Ba2HgSe2F2 in P-4m2, No. 115 was studied in GGA-PBEsol (remark: without LO-TO splitting), where its highest zone-center phonon equals 267 cm⁻¹.
C4H6Cl2N2OV in P-1, No. 2 was studied in r2SCAN+rVV10, where its energy above hull equals 262 meV/atom, its cohesive energy equals 4.58 eV/atom and its density equals 1.81 g/cm³.